DFT results

Crystal	Space group	System	Method	Remark	Result
NiZrGe₄	#123	-	PBEsol+DMFT	-	electronic heat capacity coefficient γ 7.080 mJ/(mol K²)
NbHfSi	#62	-	r2SCAN	-	energy above hull 0.0 meV/atom; cohesive energy 6.59 eV/atom; states at Fermi level 0.51 per eV per atom; unenhanced Sommerfeld coefficient 3.63 mJ/(mol K²); density 9.40 g/cm³; formation energy with spin-orbit coupling -0.771 eV/atom
Ni₆Mg₅Ge	#71	-	r2SCAN	-	energy above hull 90 meV/atom; cohesive energy 3.52 eV/atom; states at Fermi level 0.59 per eV per atom; unenhanced Sommerfeld coefficient 16.7 mJ/(mol K²); density 5.66 g/cm³
Tl₂TaTi₃C₂	#156	at 3 GPa	PBEsol+DMFT	-	electronic heat capacity coefficient γ 7.792 mJ/(mol K²)
Ce6AmO12	R-3	-	r2SCAN+U	-	states at Fermi level 1.16 per eV per atom; unenhanced Sommerfeld coefficient 51.9 mJ/(mol K²); density 7.18 g/cm³; states at Fermi level with spin-orbit coupling 1.17 per eV per atom
Au₅Sn:In (2 In_Sn per 4 Sn sites)	-	-	r2SCAN	-	volume change on forming from the elements -4.55 %; heat of formation -0.0606 eV/atom; energy above competing phases 0.019 eV/atom
AgGa3Cr8Se16	P-4m2	-	r2SCAN	-	energy above hull 12 meV/atom; cohesive energy 3.62 eV/atom; states at Fermi level 0.23 per eV per atom; unenhanced Sommerfeld coefficient 15.1 mJ/(mol K²); density 5.49 g/cm³
Ga₂FeTi₆	#189	-	r2SCAN	-	energy above hull 44 meV/atom; cohesive energy 4.59 eV/atom; states at Fermi level 0.96 per eV per atom; unenhanced Sommerfeld coefficient 20.43 mJ/(mol K²); density 5.62 g/cm³
IrRhRuW	#47	-	r2SCAN	-	energy above hull 57 meV/atom; cohesive energy 6.95 eV/atom; states at Fermi level 0.40 per eV per atom; unenhanced Sommerfeld coefficient 3.76 mJ/(mol K²); density 16.97 g/cm³; formation energy with spin-orbit coupling -0.238 eV/atom
V5Ni	Cmmm	-	PBEsol+DMFT	-	electronic heat capacity coefficient γ 22.764 mJ/(mol K²)
CrB-type GaSc	-	-	r2SCAN, harmonic	-	ratio of the lowest phonon gap's upper edge to its lower (1 if there is no gap) by r2SCAN 1; zero-point energy by r2SCAN 31.1 meV per atom; vibrational entropy at 298 K by r2SCAN 64.6 J/(mol K)
IrRhCe₂	#11	-	r2SCAN	-	energy above hull 0.0 meV/atom; cohesive energy 5.97 eV/atom; states at Fermi level 1.22 per eV per atom; unenhanced Sommerfeld coefficient 11.52 mJ/(mol K²); density 11.01 g/cm³; formation energy with spin-orbit coupling -0.832 eV/atom
ordered Ta₀.₅Nb₂.₅Pt	#115	-	r2SCAN	-	energy above hull 0.0 meV/atom; cohesive energy 6.89 eV/atom; states at Fermi level 1.21 per eV per atom; unenhanced Sommerfeld coefficient 11.40 mJ/(mol K²); density 12.44 g/cm³; formation energy with spin-orbit coupling -0.472 eV/atom
GeHfO₃	#160	-	r2SCAN	-	lowest optical phonon at the zone centre (negative if imaginary) 168.8 cm⁻¹; mean linear thermal expansion coefficient at 300 K 3.717 10⁻⁶/K; mean Grüneisen parameter at 300 K 0.573; heat capacity at constant pressure at 300 K 99.55 J/(mol K); entropy at 298.15 K 110.80 J/(mol K)
melt-quenched amorphous SiAlON (24.9 at.% Si, 15.3 at.% Al, 34.1 at.% O and 25.7 at.% N)	-	-	r2SCAN+rVV10	a learned potential made the glass	vibrational entropy at 300 K 1.44 k_B per atom; zero-point energy 103 meV/atom
RuMoSi	#62	-	r2SCAN	-	energy above hull 55 meV/atom; cohesive energy 5.93 eV/atom; states at Fermi level 0.50 per eV per atom; unenhanced Sommerfeld coefficient 3.51 mJ/(mol K²); density 8.94 g/cm³